Simulation summary

We ran rev-vdW-DF2 on LaLu₃Co₄Si₄ in #107 (remark: doubtful: it includes the strain energy of another functional's geometry) and found that its heat of formation is -0.7 eV/atom.
We ran HSE06+D3 on HRhS₂ in #31 (+2% (010) biaxial strain, out-of-plane dimension fixed) and found that its theoretical minimum direct band gap is 1.693 eV, its strain energy is 7.770 meV/atom and its average in-plane stress (σxx + σyy)/2 (tensile > 0) is 3.957 GPa.
We ran r2SCAN+rVV10 and r2SCAN on Tl₃NbSe₄ in #217 and found that its strongest IR peak position is 63 cm⁻¹, its intensity of the strongest IR band is 580 km/mol, its total infrared absorption intensity is 1114 km/mol and its highest polar LO phonon frequency is 322 cm⁻¹.
When TaCo4Rh in F-43m is calculated with r2SCAN, the heat of formation is -0.2 eV/atom.
When TiCuSi₂ in #129 is calculated with r2SCAN, the (ρλ)_max (worst transport axis) is 16.0 ×10⁻¹⁶ Ω m².
We ran PBEsol on Au₂GaAsSe₄ in #82 and found that its V/N is 25 A^3/atom.
We ran r2SCAN on Y₂ScAl in #123 and found that its ħω_p (intraband, unscreened) is 2.29 eV, its smallest eigenvalue of the unscreened plasma frequency tensor is 1.67 eV, its lowest plasmon excitation energy is 12.57 eV, its −ε1/ε2 at 633 nm is 0.45, its solar absorptance of an opaque sample is 42 % and its visible transmittance T_vis at a film thickness of 10 nm is 31 %.
When K₅BiO₅ in #15 is calculated with r2SCAN, the electron effective mass at 7° from [10−1] is 0.55 m0, the b-axis electron effective mass is 0.64 m0 and the effective electron mass at 20° to the a* axis is 0.67 m0.
When a substitutional Si impurity at the Ga site (Si_Ga) in MgScGaO₄ in #74 (Δμ at the growth limit of lowest defect ΔHf) is calculated with r2SCAN with HSE06 band edges, the formation energy (charge +1, Fermi level at VBM) is -2.60 eV and the formation energy (charge 0, Fermi level at VBM) is 2.14 eV.
We ran r2SCAN on the MnP-type PdGe(011) surface and found that its E_vac − EF is 4.7 eV.
When MnRhTiSe4 in Cm (at 600 K) is calculated with r2SCAN, the cubic anharmonic force as a percentage of the harmonic force at classical thermal displacements is 30, the 4ph percentage of the scattering rate of heat-carrying modes is 8 and the percent of lattice heat conduction due to interband phonon tunneling is 27.
We ran G0W0 with spin-orbit coupling on RbSb₂O₄(PO₄) in #15 and found that its theoretical bandgap energy is 5.3 eV.
When the (101) surface of CaPt2GaSn in P4/nmm (7.9 Å film) is calculated with HSE06, the theoretical bandgap energy is 0.0 eV.
We ran r2SCAN+D3(BJ) on C₁₂H₁₄Cl₄N₄O₂Pt in #2 (under an applied pressure of 4.5 GPa) (remark: doubtful) and found that its hole effective mass (harmonic mean over directions) is 4.416 m0.
When Pd₂HfSi in #63 is calculated with r2SCAN, the stiffness matrix element C44 is 69.0 GPa, the stiffness matrix element C55 is 100 GPa and the stiffness matrix element C66 is 67.7 GPa.
When ScRh₃Si₇ in #167 is calculated with r2SCAN, the optical absorption per unit volume of a small spherical particle in water between 400 and 700 nm is 8.0 μm²/μm³ and the optical absorption per unit volume of a small spherical particle in water between 700 and 1350 nm is 2.7 μm²/μm³.
We ran r2SCAN on HoPtSi in #62 and found that its DOS at EF with SOC is 0.41 per eV per atom.
When LaScNi₂ in #38 is calculated with GAM, the theoretical bandgap energy is 0.0 eV.
When TlYbI₃ in #63 is calculated with r2SCAN+rVV10, the average Bader volume of Tl is 32.2 Å³, the average Bader volume of Yb is 17.9 Å³ and the average Bader volume of I is 47.4 Å³.
We ran vdW-DF-cx on TlInF2 in Imma and found that its hole effective mass (harmonic mean over directions) is 1.272 m0 and its highest Γ-point phonon frequency of the simulation cell is 249.1 cm⁻¹.
When SnGe3Si6 in I-4m2 is calculated with LAK, the CBM effective mass is 0.29 m0.
We ran rVV10 on Na₂RuBr₆ in #148 and found that its net spin moment is 0.2 μB per atom.
We ran rev-vdW-DF2 on a two-dimensional crystal of Hf₃S₄Te₂ in #12 (1L) and found that its cleavage energy is 0.3 J/m².
We ran r2SCAN on CoFe₂Se₄ in #8 and found that its G is 35.4 GPa, its Young's modulus E is 90.0 GPa, its Poisson coefficient is 0.27, its mass per unit volume is 6.43 g/cm3, its hydrostatic bulk modulus is 65.8 GPa and its A^U is 0.11.